Calculated properties

Task: estimate the DFT-HSE06 result for cubic B4As3N in P-43m, #215.
Answer: volume of the unit cell (8 atoms) 91.00 Å³

Task: estimate the MACE-MPA-0 (machine-learned potential) result for orthorhombic Al2In2Sb3As in Cmm2, #35.
Answer: volume of the unit cell 497.8 Å³ and number of atoms in the cell 16